DFT results

formula; symmetry; theory; result
Ca₂Ni₄AgBi₃; P-4m2, No. 115; HISS; "unit cell volume 203.6 Å³; number of atoms in the cell 10; volume per atom 20.36 Å³"
MgAg₂Zn₃; P6/mmm, No. 191; HISS; "volume of the unit cell 105.4 Å³; number of formula units Z 1; volume per atom 17.56 Å³"
Ta4Pt3Se6S8; P-3; DFT-r2SCAN; "unit cell volume 913.9 Å³; number of formula units Z 2; volume per atom 21.76 Å³"
Ni3InP5; Pmn21; r2SCAN+rVV10; "volume of the unit cell 1043 Å³; number of formula units Z 8"
Nb₃Ru; Fm-3m, No. 225; DFT-PBEsol; "conventional cell volume (16 atoms) 260.1 Å³; volume per atom 16.26 Å³"
Al₄NPAs₂; Pm, No. 6; DFT-HSE06; volume of the unit cell (Z = 1) 147.9 Å³
Hg₈Cd₇PdO₁₆; P2₁/c, No. 14; HSEsol; "unit cell volume 992.0 Å³; number of formula units Z 2"
cuprous sulfide; Pn-3m, No. 224; MACE-MPA-0 (machine-learned potential); "volume of the unit cell 122.1 Å³; number of atoms in the cell 6"
Dy2MgTiO6; P21/c; PBE0; unit-cell volume (Z = 2) 224.0 Å³
PdAuIn₄; P4/mmm, No. 123; PET-OMat-S (machine-learned potential); volume of the conventional unit cell (6 atoms) 141.5 Å³
Y₄Ge₂BrCl₃; Cm, No. 8; r2SCAN+D3(BJ); "cell volume V 539.7 Å³; number of formula units Z 2; volume per atom 26.98 Å³"
CdZnPt₂F₁₂; P-1, No. 2; DFT-PBE; "conventional cell volume 226.5 Å³; number of formula units Z 1"
CdZnTiSe₄; I-4, No. 82; DFT-HSE06; "unit cell volume 375.9 Å³; number of atoms in the cell 14"
Ba2ZrPbO6; P4/mmm; DFT-PBEsol; "unit-cell volume 151.0 Å³; number of atoms in the cell 10"
Mg₂Cd₃Hg₃S₈; P222, No. 16; DFT-PBE; "conventional cell volume (16 atoms) 409.7 Å³; volume per atom 25.60 Å³"
NaTcO(AsO₄); C2/c, No. 15; DFT-r2SCAN; volume of the conventional unit cell (32 atoms) 392.3 Å³
PbCu11Zn6AlGe5Se24; P1; DFT-HSE06; "volume of the conventional unit cell 1096 Å³; number of atoms in the cell 48; volume per atom 22.83 Å³"
Y₃Co₄Ga₇; Immm, No. 71; DFT-r2SCAN; "unit cell volume (Z = 2) 462.0 Å³; volume per atom 16.50 Å³"
Ge4SSe2Te; Cmmm; DFT-r2SCAN; "unit cell volume 361.3 Å³; number of formula units Z 2"
BaRuIn3; Pm-3m; DFT-PBEsol; unit cell volume (5 atoms) 136.0 Å³
RbPtGa2; R-3m; r2SCAN+rVV10; "unit cell volume (hexagonal axes) 1040 Å³; number of formula units Z 9; volume per atom 28.88 Å³"
Fe4PtNi3; I4/mmm; EAM (force field); unit cell volume (Z = 2) 183.0 Å³
HoScSb2; R-3m; DFT-PBEsol; "cell volume (hexagonal axes) 318.7 Å³; number of formula units Z 3"
Y₂In₃Sn; Pmm2, No. 25; DFT-r2SCAN; volume of the conventional unit cell (Z = 1) 152.9 Å³
Cd₂Cl₃Br; P3m1, No. 156; PBE+D3(BJ); "unit cell volume 156.2 Å³; number of formula units Z 1"
Sc₄PtNi₂Au; R-3m, No. 166; SevenNet-0 (machine-learned potential); unit cell volume (hexagonal axes, Z = 3) 420.8 Å³
Ni₅SiTe₂; I4/mmm, No. 139; DFT-r2SCAN; "unit cell volume 258.6 Å³; number of formula units Z 2; volume per atom 16.16 Å³"
ErFeF₆; Fm-3m, No. 225; DFT-r2SCAN; "unit cell volume 540.2 Å³; number of formula units Z 4; volume per atom 16.88 Å³"
KLaSe₂; P-3m1, No. 164; PET-OMAD-S (machine-learned potential); "unit cell volume (Z = 1) 127.6 Å³; volume per atom 31.89 Å³"
CoNiSi₄; R-3m, No. 166; GFN1-xTB (tight binding); "cell volume V (hexagonal axes) 255.2 Å³; number of formula units Z 3; volume per atom 14.18 Å³"
ScV₂Te₃; P6₃22, No. 182; r2SCAN+rVV10; "unit-cell volume 284.8 Å³; number of atoms in the cell 12"
Y₂TaNbO₈; C2, No. 5; DFT-r2SCAN; unit cell volume (24 atoms) 295.1 Å³